Calculated properties

| formula | space group | method | result |
|---|---|---|---|
| HgZn3S4 | P3m1, No. 156 | PET-OMAD-S (machine-learned potential) | unit cell volume (8 atoms) 164.9 Å³; volume per atom 20.62 Å³ |
| LiMgScNb6O11 | P3m1 | DFT-r2SCAN | unit cell volume 240.2 Å³; number of atoms in the cell 20 |
| ZnIn2SnSb4 | Fmm2, No. 42 | DFT-r2SCAN | unit cell volume (Z = 4) 1069 Å³ |
| CsRb2Hf3Ge3TaO16 | Cm, No. 8 | r²SCANh | unit cell volume (Z = 2) 1090 Å³ |
| TaVSi2P2 | P4mm | SevenNet-0 (machine-learned potential) | unit cell volume (6 atoms) 85.48 Å³ |
| YBiO2I2 | P4mm, No. 99 | r²SCAN+rVV10 | unit cell volume (Z = 1) 144.9 Å³ |
| Mg3Y3PdSi2 | P-62m | DFT-r2SCAN | unit cell volume 193.4 Å³; number of formula units Z 1 |
| CaYPdGa | F-43m | DFT-r2SCAN | unit cell volume (16 atoms) 357.6 Å³ |
| CsHgTlCl6 | P312, No. 149 | BLYP | unit cell volume 353.7 Å³; number of atoms in the cell 9 |
| C10H8Br2HgN2S2 | C2/c, No. 15 | r²SCAN+rVV10 | unit cell volume 1424 Å³; number of formula units Z 4 |
| DyMnB4 | Pbam, No. 55 | DFT-PBE | unit cell volume 229.4 Å³; number of formula units Z 4 |
| NaNGeO | R3m, No. 160 | SCAN | unit cell volume (hexagonal axes) 205.3 Å³; number of formula units Z 3 |
| BaSrSn2Te4 | P2/m, No. 10 | WC | unit cell volume 285.3 Å³; number of formula units Z 1 |
| ζ-niobium pentoxide | - | DFT-r2SCAN | unit cell volume 338.0 Å³; number of formula units Z 4 |
| Tb3Au3GeSb3 | R3c, No. 161 | DFT-r2SCAN | unit cell volume (hexagonal axes) 1433 Å³; number of atoms in the cell 60; volume per atom 23.89 Å³ |
| aluminum diboride | P6/mmm, No. 191 | DFT-r2SCAN | unit cell volume (3 atoms) 25.27 Å³; volume per atom 8.422 Å³ |
| InGa2N3 | Cmc2_1, No. 36 | DFT-PBE | unit cell volume 314.0 Å³; number of formula units Z 4 |
| Zr2Co | I4/mcm, No. 140 | MACE-MPA-0 (a learned potential that was trained on PBE), at its own relaxed structure and not DFT's | unit cell volume (12 atoms) 221.6 Å³ |
| Mo2S3Te | P3m1 | PBE+D3(BJ) | unit cell volume 112.6 Å³; number of formula units Z 1 |
| G-type neodymium disilicate | - | DFT-r2SCAN | unit cell volume 609.0 Å³; number of formula units Z 4 |
| In4AsSb3 | Amm2, No. 38 | DFT-r2SCAN | unit cell volume 537.0 Å³; number of atoms in the cell 16 |
| Rb2Au2SeS | Amm2 | DFT-HSE06 | unit cell volume 397.7 Å³; number of formula units Z 2 |
| Y3Sn2Ge3 | Cmcm, No. 63 | r²SCAN+rVV10 | unit cell volume 746.2 Å³; number of formula units Z 4 |
| MgRhSi | P-62m, No. 189 | PET-MAD-S 1.6 (machine-learned potential) | unit cell volume 136.2 Å³; number of formula units Z 3 |
| Eu3MgPt4 | P4/mmm, No. 123 | DFT-HSE06 | unit cell volume 172.7 Å³; number of atoms in the cell 8; volume per atom 21.59 Å³ |
| VSnGe | P3_212, No. 153 | PET-OMat-S (machine-learned potential) | unit cell volume 155.4 Å³; number of atoms in the cell 9 |
| Be7C2N2 | P-4m2, No. 115 | DFT-r2SCAN | unit cell volume 298.3 Å³; number of atoms in the cell 44; volume per atom 6.780 Å³ |
| Sc3Sb2Bi | P6_3/mmc, No. 194 | DFT-PBEsol | unit cell volume (12 atoms) 302.5 Å³ |
| TaCr2B6 | P6/mmm, No. 191 | DFT-r2SCAN | unit cell volume 75.33 Å³; number of formula units Z 1; volume per atom 8.370 Å³ |
| CoIr2S5 | P-1, No. 2 | r²SCAN+rVV10 | unit cell volume (Z = 2) 250.4 Å³; volume per atom 15.65 Å³ |
| La2CeAu2Zn2Si4 | Immm, No. 71 | DFT-r2SCAN | unit cell volume (22 atoms) 460.0 Å³; volume per atom 20.91 Å³ |
| CsTlTaSI5 | Imm2, No. 44 | DFT-HSE06 | unit cell volume 782.3 Å³; number of atoms in the cell 18 |